[DFT (r2SCAN)] PrCuGe2 (space group Cmcm): distance to the convex hull = 0.0 meV per atom, Fermi-level density of states = 0.22 per eV per atom, γ_bare = 2.08 mJ/(mol K²), theoretical density = 7.42 g cm⁻³
[DFT (r2SCAN)] Fe₂Pd₄Pt (space group Immm, No. 71): distance to the convex hull = 108 meV per atom, E_coh per atom = 4.58 eV/atom, Fermi-level density of states = 0.63 per eV per atom, γ_bare = 10.43 mJ/(mol K²), theoretical density = 11.88 g cm⁻³, formation energy E_f calculated with spin–orbit coupling (SOC) = -0.092 eV/atom
[DFT (r2SCAN)] AgBiVO₅ (space group C2/c, No. 15): distance to the convex hull = 88 meV per atom, E_coh per atom = 4.54 eV/atom, Fermi-level density of states = 0.06 per eV per atom, γ_bare = 1.12 mJ/(mol K²), theoretical density = 6.18 g cm⁻³, formation energy E_f calculated with spin–orbit coupling (SOC) = -1.473 eV/atom
[DFT (r2SCAN)] Sc₃MgN (space group Cm, No. 8): distance to the convex hull = 62 meV per atom, E_coh per atom = 4.56 eV/atom, Fermi-level density of states = 0.72 per eV per atom, γ_bare = 8.50 mJ/(mol K²), theoretical density = 3.02 g cm⁻³
[r²SCAN+rVV10] Pb₂PuI₆ (space group C2/m, No. 12): distance to the convex hull = 55 meV per atom, E_coh per atom = 3.01 eV/atom, Fermi-level density of states = 0.09 per eV per atom, γ_bare = 1.80 mJ/(mol K²), theoretical density = 6.17 g cm⁻³, formation energy E_f calculated with spin–orbit coupling (SOC) = -0.853 eV/atom
[r²SCAN+rVV10] Ba₆SnO₂ (space group C2/m, No. 12): distance to the convex hull = 110 meV per atom, E_coh per atom = 3.95 eV/atom, Fermi-level density of states = 0.38 per eV per atom, γ_bare = 7.92 mJ/(mol K²), theoretical density = 4.39 g cm⁻³, formation energy E_f calculated with spin–orbit coupling (SOC) = -1.451 eV/atom
[DFT (r2SCAN)] Fe₄Pd₅Pt (space group P4/mmm, No. 123): distance to the convex hull = 71 meV per atom, E_coh per atom = 4.61 eV/atom, Fermi-level density of states = 0.67 per eV per atom, γ_bare = 15.7 mJ/(mol K²), theoretical density = 11.28 g cm⁻³, formation energy E_f calculated with spin–orbit coupling (SOC) = -0.120 eV/atom
[DFT (r2SCAN)] Ce₄CO₃ (space group R3̄m, No. 166): distance to the convex hull = 37 meV per atom, E_coh per atom = 6.43 eV/atom, Fermi-level density of states = 0.65 per eV per atom, γ_bare = 12.32 mJ/(mol K²), theoretical density = 7.88 g cm⁻³
[DFT (r2SCAN)] Mg₅AlSn₄ (space group P4/mmm, No. 123): distance to the convex hull = 148 meV per atom, E_coh per atom = 2.57 eV/atom, Fermi-level density of states = 0.36 per eV per atom, γ_bare = 8.6 mJ/(mol K²), theoretical density = 4.59 g cm⁻³, formation energy E_f calculated with spin–orbit coupling (SOC) = -0.046 eV/atom
[r²SCAN+rVV10] Cs₃Ag₄Cl₉ (space group R3̄m, No. 166): distance to the convex hull = 21 meV per atom, E_coh per atom = 3.00 eV/atom, Fermi-level density of states = 0.25 per eV per atom, γ_bare = 9.6 mJ/(mol K²), theoretical density = 4.43 g cm⁻³
[DFT (r2SCAN)] Zr4CoNiAs2 (space group Pm): distance to the convex hull = 7 meV per atom, E_coh per atom = 5.62 eV/atom, Fermi-level density of states = 0.51 per eV per atom, γ_bare = 9.52 mJ/(mol K²), theoretical density = 7.42 g cm⁻³
[DFT (r2SCAN)] Ti₃RhAl₂C (space group Fd3̄m, No. 227): distance to the convex hull = 0.0 meV per atom, E_coh per atom = 5.77 eV/atom, Fermi-level density of states = 0.55 per eV per atom, γ_bare = 9.10 mJ/(mol K²), theoretical density = 5.38 g cm⁻³
[DFT (r2SCAN)] ordered Nb₂W₀.₅Mo₂.₅ (space group P4/mmm, No. 123): distance to the convex hull = 9 meV per atom, E_coh per atom = 6.30 eV/atom, Fermi-level density of states = 0.55 per eV per atom, γ_bare = 6.50 mJ/(mol K²), theoretical density = 10.42 g cm⁻³, formation energy E_f calculated with spin–orbit coupling (SOC) = -0.113 eV/atom
[DFT (r2SCAN)] ordered SrIn₀.₅Al₁.₅ (space group Cm, No. 8): distance to the convex hull = 9 meV per atom, E_coh per atom = 3.17 eV/atom, Fermi-level density of states = 0.20 per eV per atom, γ_bare = 1.44 mJ/(mol K²), theoretical density = 3.91 g cm⁻³
[DFT (r2SCAN)] Cu₂MnGa (space group Fm3̄m, No. 225): distance to the convex hull = 25 meV per atom, E_coh per atom = 3.60 eV/atom, Fermi-level density of states = 0.31 per eV per atom, γ_bare = 2.88 mJ/(mol K²), theoretical density = 8.09 g cm⁻³
[DFT (r2SCAN)] Cu3Ir3S8 (space group R-3m): distance to the convex hull = 44 meV per atom, E_coh per atom = 4.47 eV/atom, Fermi-level density of states = 0.62 per eV per atom, γ_bare = 20.4 mJ/(mol K²), theoretical density = 7.16 g cm⁻³, formation energy E_f calculated with spin–orbit coupling (SOC) = -0.422 eV/atom
[DFT (r2SCAN)] Cs₂Li₂SrF₇ (space group C2/m, No. 12): distance to the convex hull = 67 meV per atom, E_coh per atom = 4.08 eV/atom, Fermi-level density of states = 0.54 per eV per atom, γ_bare = 15.2 mJ/(mol K²), theoretical density = 4.52 g cm⁻³
[DFT (r2SCAN)] Ni₄SnSe₈ (space group F4̄3m, No. 216): distance to the convex hull = 88 meV per atom, E_coh per atom = 3.52 eV/atom, Fermi-level density of states = 0.48 per eV per atom, γ_bare = 14.7 mJ/(mol K²), theoretical density = 5.88 g cm⁻³, formation energy E_f calculated with spin–orbit coupling (SOC) = -0.283 eV/atom
[DFT (r2SCAN)] YInSn (space group Cmcm): distance to the convex hull = 44 meV per atom, E_coh per atom = 3.85 eV/atom, Fermi-level density of states = 0.53 per eV per atom, γ_bare = 3.78 mJ/(mol K²), theoretical density = 6.85 g cm⁻³, formation energy E_f calculated with spin–orbit coupling (SOC) = -0.595 eV/atom
[r²SCAN+rVV10] CsReCl₆ (space group C2/c, No. 15): distance to the convex hull = 1 meV per atom, E_coh per atom = 3.40 eV/atom, Fermi-level density of states = 0.63 per eV per atom, γ_bare = 11.76 mJ/(mol K²), theoretical density = 4.09 g cm⁻³, formation energy E_f calculated with spin–orbit coupling (SOC) = -1.317 eV/atom
[DFT (r2SCAN)] AlGe (space group Cm): distance to the convex hull = 106 meV per atom, E_coh per atom = 3.63 eV/atom, Fermi-level density of states = 0.22 per eV per atom, γ_bare = 1.04 mJ/(mol K²), theoretical density = 4.11 g cm⁻³
[DFT (r2SCAN)] Sr₃PtGe₃ (space group C2/m, No. 12): distance to the convex hull = 57 meV per atom, E_coh per atom = 4.03 eV/atom, Fermi-level density of states = 0.35 per eV per atom, γ_bare = 5.74 mJ/(mol K²), theoretical density = 6.16 g cm⁻³, formation energy E_f calculated with spin–orbit coupling (SOC) = -0.776 eV/atom
[DFT (r2SCAN)] CaCu₂Au₁₀ (space group Fmmm, No. 69): distance to the convex hull = 17 meV per atom, E_coh per atom = 3.61 eV/atom, Fermi-level density of states = 0.27 per eV per atom, γ_bare = 8.3 mJ/(mol K²), theoretical density = 15.17 g cm⁻³, formation energy E_f calculated with spin–orbit coupling (SOC) = -0.215 eV/atom
[DFT (r2SCAN)] Sc₃GaS₂ (space group Immm, No. 71): distance to the convex hull = 38 meV per atom, E_coh per atom = 5.09 eV/atom, Fermi-level density of states = 0.19 per eV per atom, γ_bare = 2.76 mJ/(mol K²), theoretical density = 3.97 g cm⁻³